DFT results

Crystal  Space group  System  Functional  Remark  Result  measured
thortveitite-type Sc2Si2O7  -  [001] axis strained uniaxially by +1%  HSE06+BSE  -  lowest direct exciton binding energy 1.147 eV; energy of the first bright exciton 5.810 eV; n_BSE(589 nm) 1.871  unstrained Sc2Si2O7 (thortveitite, C2/m): refractive index 1.809 (single crystal, at 589 nm, greatest principal value)
Li3AsO4  P-43n  +1.5% biaxial strain in the (001) plane  HSE06+BSE  -  lowest direct exciton binding energy 1.053 eV; power reflection coefficient at 589 nm 7.860 %; n(589 nm) 1.779  -
CuLaO2  P6_3/mmc, No. 194  ε_biax = +1% in the (0001) plane, all other strains zero  HSE06+BSE  doubtful  lowest direct exciton binding energy 0.769 eV; energy of the first bright exciton 3.335 eV; n_BSE(589 nm) 2.279  -
Cs2GeF4Br2  I4/mmm, No. 139  -  HSE06+BSE  -  lowest direct exciton binding energy 2.142 eV; energy of the first bright exciton 4.067 eV; n_BSE(589 nm) 1.662  -